DFT results

compound, symmetry, method, result
Fe2 Ni1 Pt1, P4/mmm, EAM (force field), volume of the unit cell (4 atoms) 46.99 Å³
Al1 As1 Ga1 Sb1, Pmm2, PBE, volume of the unit cell 107.3 Å³; number of formula units Z 1
C1 Zn2, P-3m1, LDA, volume of the unit cell 35.77 Å³; number of atoms in the cell 3
AgAlSe2, P-4m2, PBEsol+D3(BJ), volume of the unit cell 93.42 Å³; number of formula units Z 1
Ag3 Cu3 In2, Pm, LDA, volume of the unit cell (8 atoms) 122.1 Å³
Be4Al5B11O28, P1, r2SCAN, volume of the unit cell 397.4 Å³; number of atoms in the cell 48
NbCo2Cu, P3m1, PBEsol, volume of the unit cell (4 atoms) 50.37 Å³; volume per atom 12.59 Å³
B1 Ni3, Pnma, revTPSS, volume of the unit cell 144.3 Å³; number of formula units Z 4
Co2Ni5Pt4, C2/m, r2SCAN, volume of the unit cell 280.9 Å³; number of atoms in the cell 22
MoSeTe, P-3m1, LDA, volume of the unit cell 131.0 Å³; number of formula units Z 2; volume per atom 21.83 Å³
Hf1 Mo1 N3 Nb1, P312, r2SCAN, volume of the unit cell 130.6 Å³; number of atoms in the cell 12
ZnHgTe2, P-4m2, Stillinger-Weber (force field), volume of the unit cell (4 atoms) 123.7 Å³; volume per atom 30.92 Å³
K3HTe, Pm-3m, r2SCAN+rVV10, volume of the unit cell (5 atoms) 148.2 Å³
Br1 H3 O1, R3m, r2SCAN+D3(BJ), "volume of the unit cell (hexagonal axes, 15 atoms) 194.3 Å³"
Al1 O4 Ta1, C2/m, PET-MAD-S 1.6 (machine-learned potential), volume of the unit cell (Z = 4) 282.0 Å³
Ag1 Au1 Ca2, Fm-3m, TPSS, volume of the unit cell (16 atoms) 389.6 Å³; volume per atom 24.35 Å³